Calculated properties

With HSE, we obtain for ordered Ba2.5Ca0.5SrTa2O9 (P-6, #174) (remark: doubtful: it includes the strain energy of another functional's geometry) an energy of mixing ΔE_mix (reference states: Ba3SrTa2O9 and Ca3SrTa2O9, both in space group P63/m) of 31.18 meV atom⁻¹. Calculations on a neutral vacancy on the Mo sublattice in hafnium molybdenum silicide Hf2Mo3Si (P63/mmc, #194) (cell size N_atoms = 36) with HISS yield an average DOS within approximately ±0.4 eV of the Fermi level of 0.544 states/eV per atom. With GGA-PBEsol, we obtain for Fr2K3I2Br3 (C2/m, #12) an enthalpy of formation of -1.72 eV atom⁻¹. With r2SCAN+rVV10, we obtain for the rubidium iridium selenide RbIrSe2 (P-3m1, #164) an electron eff. mass (ab plane) of 0.33 m₀ and an electron effective mass along [001] of 0.61 m₀. Calculations on a La2Sn2O7(100)/ZnAs(100) junction with r2SCAN+rVV10 yield an interfacial work of separation of 0.918 J m-2, a shortest interatomic distance across the interface of 1.93 Å and an interfacial dipole energy of -0.0154 eV. With r2SCAN+rVV10, we obtain for FrMnSe2 (C2/c) a magnitude of the Mn spin magnetic moment with spin-orbit coupling of 3.50 μ_B. With r²SCAN, we obtain for Mg4PdAu3 intermetallic (R-3m, #166) a real part of the dielectric constant at a wavelength of 633 nm of -25 and an absorptive part ε2 of the complex permittivity for 633 nm light of 16. Calculations on the (110) surface plane of silver beryllium tin telluride Ag2BeSnTe4 (I-42m, #121) (terminated by BeSnTe2 over Te) with r2SCAN+rVV10 yield an electron work function of 5.30 eV. With r2SCAN+U, we obtain for MnOF (C2/m, #12) (at a temperature of 300 K) a median free path of the heat carriers of 29 nm, a median group speed of heat-conducting phonon modes of 3.9 km/s and a median lifetime of heat-carrying phonons of 6.6 ps. Calculations on monoclinic Al2O3(100) on a KrF2(112) substrate with r2SCAN+rVV10 with HSE06 band edges yield a valence band discontinuity ΔEv (positive if higher in Al2O3) of 2.49 eV and a conduction band discontinuity ΔEc (positive if higher in Al2O3) of 4.49 eV. With r²SCAN, we obtain for ScWC2 (R-3m) a computed electronic band gap Eg with SOC included of 0.00 eV. With r²SCAN, we obtain for the nickel silver oxide Ni3AgO (Pm-3m, #221) a spectral reflectance R(λ) at 450 nm of 43 %, a spectral reflectance R(λ) at 550 nm of 41 %, a spectral reflectance R(λ) at 633 nm of 43 % and a spectral reflectance R(λ) at 650 nm of 44 %. Calculations on Y2CuO4 (I4/mmm) with r²SCAN yield an AFM ordering temperature (TN) of 181 K, a mean-field ordering temperature of 389 K, a ΘCW of -335 K, a magnon bandwidth of 553 meV and a spin-wave velocity along the fastest direction of 160 km/s. With WC, we obtain for TeS (P63mc, #186) (remark: doubtful: it includes the strain energy of another functional's geometry) a total energy with respect to the P1 structure of 418.7 meV atom⁻¹. Calculations on holes in ScSe2 (C2/m) with r2SCAN + SOC (remark: The undoped crystal's own electrons and holes change the coefficient by 10 μV/K or more up to 10¹⁸ per cm³ at 900 K, and the second set's often at heavier doping and lower temperature too. Those values hang on the gap, and on giving electrons and holes the same relaxation time. r2SCAN usually makes a gap too narrow. HSE06 gives these bands a gap of 1.90 eV) yield a Seebeck coefficient S at T = 300 K and doping concentration 1e+18 cm⁻³ of 610 μV/K, a Seebeck coefficient S at T = 300 K and doping concentration 1e+19 cm⁻³ of 412 μV/K, a Seebeck coefficient S at T = 300 K and doping concentration 1e+20 cm⁻³ of 220 μV/K and a Seebeck coefficient S at T = 300 K and doping concentration 1e+21 cm⁻³ of 84 μV/K. Calculations on NiCu8Au2 intermetallic (C2/m, #12) with r²SCAN yield a mean atoms-in-molecules (AIM) basin volume for Ni of 11.8 Å³, a mean atoms-in-molecules (AIM) basin volume for Cu of 11.3 Å³ and a mean atoms-in-molecules (AIM) basin volume for Au of 17.8 Å³. Calculations on Cd2SeTe(110) with a Na overlayer with r2SCAN with HSE06 band edges (remark: this method failed a lab check: a barrier's change between two contacts on one III–V crystal; this method failed a lab check: a barrier's change between two nitrides or other such compounds on Si or Ge) yield an electron barrier height of 0.11 eV and a hole barrier height of 0.98 eV. Calculations on the manganese titanium oxide Mn6TiO12 (P-1, #2) with r2SCAN+U yield a Ti atomic magnetic moment μ(Ti) of 0.07 μ_B. With r2SCAN+U+rVV10, we obtain for V(O2)F3 (Cmcm, #63) a mass per unit volume of 2.96 g/cm³ and an E_hull (compound itself excluded from the hull) of 161 meV atom⁻¹. In experiments on NaY(SO4)2 (P21/m), the density is 3.311 g/cm³ (monoclinic, X-ray density, powder XRD). With r²SCAN, we obtain for NaY(SO4)2 (sodium yttrium sulfate) (P21/m, #11) a formation energy relative to the convex hull of 0.0 meV atom⁻¹, a cohesive energy (E_coh) of 5.06 eV atom⁻¹ and a mass per unit volume of 3.32 g/cm³. Calculations on Ti4NbRh5 (P4/mmm) with r²SCAN (remark: metallic, and in good metals electrons carry most of the heat) yield a B/G ratio of 3.01, a speed of longitudinal sound waves of 5.81 km/s, a transverse speed of sound of 2.78 km/s, a Debye velocity of 3.13 km/s, a ΘD of 379 K and a minimum lattice thermal conductivity of 1.0 W/m·K. With r²SCAN, we obtain for the hafnium titanium vanadium silicide Hf11Ti35VSi (Pm, #6) a site magnetic moment (max.) of 1.84 μ_B, a μ0M of 0.00 T, an abs(P(EF)) of 0.00 % and an energy advantage of parallel spin alignment over the best alternative arrangement of -8.1 meV per magnetic atom. Calculations on the (110) surface of Y3GaS6 (Cmc21) (ending in S over Y, S and S, from the bulk band edges) with HSE yield a surface ionization potential of 6.45 eV. With r²SCAN, we obtain for the magnesium rhodium germanide MgRh2Ge (Fm-3m, #225) an unscreened free-carrier plasma energy ħω_p of 4.41 eV, a lowest bulk plasmon energy of 19.57 eV, a solar energy absorption of an opaque layer of 49 %, a T_lum (film thickness 10 nm) of 27 % and an average imaginary part of the interband relative permittivity (800–2500 nm) of 20.